{"compound": "tetraiodomethane (CI4)", "space_group": "#121", "method": "PET-OMAD-S+D3(BJ) (machine-learned potential)", "remark": "doubtful: it relaxed to a cell whose proportions differ from the given one's by over 8%", "conventional cell volume (Z = 2) [Å³]": 309.5}
{"compound": "BVC2", "space_group": "P3m1", "method": "GGA-PBEsol", "conventional cell volume [Å³]": 70.09, "number of formula units Z": 2, "volume per atom [Å³]": 8.761}
{"compound": "vysotskite (PdS)", "space_group": "P42/m", "method": "GGA-PBE", "conventional cell volume [Å³]": 283.6, "number of atoms in the cell": 16, "volume per atom [Å³]": 17.72}
{"compound": "Co2NiAl3", "space_group": "P3m1", "method": "r2SCAN meta-GGA", "remark": "doubtful", "conventional cell volume [Å³]": 75.01, "number of atoms in the cell": 6}